Computed values

PET-OMat-S (machine-learned potential) run on Mg6PtGa2 in P-62m finished: unit cell volume = 175.8 Å³, number of formula units Z = 1
DFT (r2SCAN) run on NH4AlGeO4 in Pna21 finished: unit cell volume (Z = 4) = 451.9 Å³, volume per atom = 10.27 Å³